orthorhombic Ni4Cs2Se3S [Amm2] / PBEsol / crystallographic density D_x: 6.062 g cm⁻³ / average nearest-neighbour interatomic distance: 2.506 Å / lattice parameter along the a axis: 5.539 Å / b-axis lattice constant: 5.532 Å / c-axis length: 13.76 Å / mean distance between the nickel site and the 4 closest atoms: 2.313 Å
tetragonal InAg6Sb [P4/mmm] / r²SCAN (remark: metallic, and in good metals electrons carry most of the heat) / B/G ratio: 3.57 / longitudinal speed of sound: 3.57 km/s / sound velocity v_T (shear mode): 1.61 km/s / average sound speed v_avg: 1.81 km/s / Debye temperature: 203 K / lower limit of lattice thermal conductivity: 0.53 W/mK
CoIrZnGa [F-43m] / r²SCAN / Bader partial charge averaged over Co sites: 0.13 e / Bader partial charge averaged over Ir sites: -1.20 e / Bader partial charge averaged over Zn sites: 0.47 e / Bader partial charge averaged over Ga sites: 0.60 e
orthorhombic ZnNa2Ge [Cmcm] / r²SCAN / real part of the dielectric constant at a wavelength of 633 nm: 21 / Im(ε) at 633 nm: 16
tetragonal SnMo3V4 [P4/mmm] / r²SCAN / mean imaginary dielectric constant ε₂ due to interband transitions at wavelengths of 800 to 2500 nm: 58
argyrodite Li6PO5Cl / BEEF-vdW / absorption edge at α = 10 μm⁻¹: 6.767 eV / spectral reflectance at 589 nm: 6.484 % / 589 nm refractive index: 1.683 / extinction coefficient κ (λ = 589 nm): 0.000 / 193 nm refractive index: 2.047 / extinction coefficient κ (λ = 193 nm): 0.112
Sc2GaSi [Amm2] / r²SCAN / Si 3p orbital occupancy per atom: 3.2 / centroid of the occupied Si 3p PDOS (E_F = 0): -2.77 eV
monoclinic Al4SiO8 [C2/m], boron at the silicon position (B_Si) / HSE06 / (1+/1-) defect level above the top of the valence band: 1.50 eV / (1+/1-) defect level below the bottom of the conduction band: 5.13 eV
tetragonal AuLaSb2 [P4/nmm] / r2SCAN+rVV10 / interband contribution to ε_2 at 0.5 eV: 26 / interband contribution to ε_2 at 0.75 eV: 20 / interband contribution to ε_2 at 1 eV: 14 / interband contribution to ε_2 at 1.25 eV: 14 / interband contribution to ε_2 at 1.5 eV: 16 / interband contribution to ε_2 at 2 eV: 23
Ag8GaAl4 [Amm2] / r²SCAN / hyperbolic bandwidth: 0.00 eV / mean imaginary dielectric constant ε₂ due to interband transitions at wavelengths of 800 to 2500 nm: 50
NaAlH4 [I41/a], (101) surface, 9.0 Å film / HISS / calculated lowest direct band-gap energy E_dir: 6.106 eV
orthorhombic Ir2FeCr [Pmmm] / LDA (remark: without LO-TO splitting) / highest-frequency Γ mode without LO–TO splitting: 282 1/cm
C4H7NO6 [P21/c] / HSE06 / calculated band-gap energy: 5.06 eV
trigonal ZrHf3Si2Te2 [P3m1] / MACE-MPA-0 (machine-learned potential) / min. optical phonon freq. at Γ (imag. as negative): 70.94 1/cm
hexagonal ZrS2 [P6_3mc] / r2SCAN+rVV10 / zz component of the Zr electric-field-gradient tensor in its principal axis system: -0.46 ×10²¹ V/m² / asymmetry parameter η of the Zr EFG tensor: 0.01 / modulus of the zirconium nuclear quadrupole coupling e²Qq/h: 1.95 MHz / highest nuclear quadrupole resonance frequency of zirconium: 0.585 MHz
tetragonal Pd2Ni2GeSi [P4mm] / r²SCAN (remark: metallic, and in good metals electrons carry most of the heat) / Wiedemann–Franz estimate of κ_e at T = 300 K: 68 W/mK / B/G ratio: 2.77 / longitudinal speed of sound: 5.50 km/s / sound velocity v_T (shear mode): 2.72 km/s / average sound speed v_avg: 3.05 km/s / Debye temperature: 386 K / lower limit of lattice thermal conductivity: 1.1 W/mK
tetragonal GaAgCa6 [I4/mmm] / r²SCAN (remark: metallic, and in good metals electrons carry most of the heat) / B/G ratio: 1.60 / longitudinal speed of sound: 4.21 km/s / sound velocity v_T (shear mode): 2.46 km/s / average sound speed v_avg: 2.73 km/s / Debye temperature: 252 K / lower limit of lattice thermal conductivity: 0.49 W/mK
MnInF5 [C2/c] / r2SCAN+U / magnetic moment per atom: 0.00 μB per atom
triclinic TiFeF6 [P-1] / r2SCAN+U and HSE06 / optical permittivity ε_opt: 2.51 / ε_ion: 4.78 / refractive index: 1.59 / birefringence: 0.067 / reflectance in the transparent region below the gap: 0.051 / α_el: 8.62 Å³ per formula unit
trigonal Hf2SSe2Te [P3m1] / rVV10 / min. optical phonon freq. at Γ (imag. as negative): 20.81 1/cm
tetragonal CoTaY [P4/nmm] / r²SCAN / Bader partial charge averaged over Y sites: 1.44 e / Bader partial charge averaged over Ta sites: 0.58 e / Bader partial charge averaged over Co sites: -2.02 e
trigonal Au2Co2Mo [P-3m1] / OFR2 / formation energy per atom: 0.25 eV/atom
P-3m1 Ti2O(0001) on P63/mmc Li3P(0001), fit 3 / r2SCAN+rVV10 with HSE06 band edges (remark: this method failed a lab check: a barrier's change between two metals on one substrate) / φ_Bn: -0.333 eV / φ_Bp: 1.62 eV
Ni3N [P6322] / r²SCAN / median phonon energy weighted by contribution to the resistivity at 77 K: 17 meV